Within HSEsol+SOC, cubic Rh3Ga [Pm-3m, no. 221] is found to have a lowest optical phonon frequency at Γ (imaginary shown as negative) of 154.1 1/cm.
Within MACE-MPA-0 (machine-learned potential), TiHfCr4 [F-43m] is found to have a lowest optical phonon frequency at Γ (imaginary shown as negative) of 145.1 1/cm.
orthorhombic V6Mo3ZnW2 [Immm, no. 71] was studied in PBEsol, where its lowest optical phonon frequency at Γ (imaginary shown as negative) equals 128.0 1/cm.
monoclinic InAl3Sb2As2 [Cm, no. 8] ((010) biaxial strain, ε = -0.8%) was studied in PET-MAD-S 1.6+D3(BJ) (machine-learned potential), where its lowest optical phonon frequency at Γ (imaginary shown as negative) equals 37.98 1/cm.
NbRh2Hg [I4/mmm] was studied in PBEsol, where its lowest optical phonon frequency at Γ (imaginary shown as negative) equals 101.0 1/cm.
Within r2SCAN, trigonal Ir2Ni [P-3m1, no. 164] (+1% uniaxial strain parallel to [11-20]) is found to have a lowest optical phonon frequency at Γ (imaginary shown as negative) of 94.06 1/cm.
trigonal InSc3N2As2 [P3m1, no. 156] was studied in r2SCAN, where its lowest optical phonon frequency at Γ (imaginary shown as negative) equals 22.25 1/cm.
Within EAM (force field), orthorhombic Pd3Cu [Pmm2, no. 25] is found to have a lowest optical phonon frequency at Γ (imaginary shown as negative) of 85.10 1/cm.
Within PET-MAD-S 1.6+D3(BJ) (machine-learned potential), trigonal LaH2I [P-3m1, no. 164] (sheared by +3.6% between the [11-20] and [0001] axes) is found to have a lowest optical phonon frequency at Γ (imaginary shown as negative) of 32.71 1/cm.
Within r2SCAN, tetragonal MoPt [P4/mmm, no. 123] is found to have a lowest optical phonon frequency at Γ (imaginary shown as negative) of 129.4 1/cm.
Within PBEsol, rhombohedral ZnTiF6 [R-3, no. 148] is found to have a lowest optical phonon frequency at Γ (imaginary shown as negative) of 63.26 1/cm, a mean clamped-ion dielectric constant of 2.608, a long-wavelength index of refraction (isotropic average) of 1.615 and a Δn (ne − no) of 0.008.
cubic ZrFeRhGa [F-43m, no. 216] (at a pressure of 9 GPa) was studied in HSE06, where its lowest optical phonon frequency at Γ (imaginary shown as negative) equals 210.6 1/cm.
Ca4N2ClI [R-3m] (+1.2% biaxial strain in the (11-20) plane) was studied in HSE06, where its lowest optical phonon frequency at Γ (imaginary shown as negative) equals 57.99 1/cm.
tetragonal Cs2MgH4 [I4/mmm, no. 139] was studied in vdW-DF2, where its lowest optical phonon frequency at Γ (imaginary shown as negative) equals 59.80 1/cm.
AlN [F-43m] (+3.6% shear strain between [001] and [110]) was studied in HSE06, where its lowest optical phonon frequency at Γ (imaginary shown as negative) equals 650.4 1/cm.
Within HSE06, cubic ZnNi2Sb [Fm-3m, no. 225] is found to have a lowest optical phonon frequency at Γ (imaginary shown as negative) of 116.6 1/cm.
Within PET-OMat-S (machine-learned potential), MoMn2Pt [P4/mmm] (on the lattice of CrMn2Pt) is found to have a lowest optical phonon frequency at Γ (imaginary shown as negative) of 103.8 1/cm.
Experimentally, unstrained SiC (moissanite, P63mc) has a size of the birefringence of 0.043 (synthetic). Experimentally, unstrained SiC (phase not stated) has an electronic permittivity of 6.7 (approximate). Experimentally, unstrained SiC (α, P63mc) has a refractive index of 2.68. 27R-SiC (+2% uniaxial strain parallel to [0001]) was studied in PBEsol, where its lowest optical phonon frequency at Γ (imaginary shown as negative) equals 97.43 1/cm, its mean clamped-ion dielectric constant equals 7.251, its long-wavelength index of refraction (isotropic average) equals 2.693 and its Δn (ne − no) equals 0.086.
tetragonal CoSn2 [I4/mcm, no. 140] (+1.2% uniaxial strain parallel to [100]) was studied in PET-OMat-S (machine-learned potential), where its lowest optical phonon frequency at Γ (imaginary shown as negative) equals 95.68 1/cm.
Within vdW-DF2, rhombohedral Cd2GaBiO6 [R3, no. 146] is found to have a lowest optical phonon frequency at Γ (imaginary shown as negative) of 89.86 1/cm.
SnGe [P-3m1] (at 1 GPa) was studied in vdW-DF3-opt1, where its lowest optical phonon frequency at Γ (imaginary shown as negative) equals 31.96 1/cm.
Within HSE06, CdMg3O4 [P-4m2] is found to have a lowest optical phonon frequency at Γ (imaginary shown as negative) of 94.54 1/cm.
Ta2WCu [Fm-3m] was studied in HSE06, where its lowest optical phonon frequency at Γ (imaginary shown as negative) equals 132.0 1/cm.
orthorhombic SrSnS3 [Pnma, no. 62] was studied in r2SCAN, where its lowest optical phonon frequency at Γ (imaginary shown as negative) equals 48.17 1/cm.
Hg2Cd2Se3Te [Pm] was studied in LDA, where its lowest optical phonon frequency at Γ (imaginary shown as negative) equals 21.07 1/cm.
SrZnO2 [R-3m] (at 3 GPa) was studied in HSE06, where its lowest optical phonon frequency at Γ (imaginary shown as negative) equals 116.6 1/cm.
Within PET-MAD-S 1.6 (machine-learned potential), SnTiO3 [P21/m] is found to have a lowest optical phonon frequency at Γ (imaginary shown as negative) of 53.85 1/cm.
Within r2SCAN, Hf5Ni3 [P4/mmm] is found to have a lowest optical phonon frequency at Γ (imaginary shown as negative) of 36.85 1/cm.
Within optB88-vdW, trigonal GeS2 [P3121, no. 152] ((0001) biaxial strain, ε = +1.5%) is found to have a lowest optical phonon frequency at Γ (imaginary shown as negative) of 47.19 1/cm.
Within SevenNet-l3i5 (machine-learned potential), tetragonal ZrNb5Ir2 [P-4m2, no. 115] is found to have a lowest optical phonon frequency at Γ (imaginary shown as negative) of 58.36 1/cm.
Within r2SCAN, cubic Ga3AlN4 [P-43m, no. 215] is found to have a lowest optical phonon frequency at Γ (imaginary shown as negative) of 189.3 1/cm, an isotropic average of the lattice thermal conductivity tensor at 300 K of 128.1 W/mK and an average lattice thermal conductivity of the isotopically pure crystal at 300 K of 142.9 W/mK.
Within EAM (force field), PtCo3Al [Imm2] (remark: doubtful: it relaxed to a cell whose proportions differ from the given one's by over 8%) is found to have a lowest optical phonon frequency at Γ (imaginary shown as negative) of 69.40 1/cm.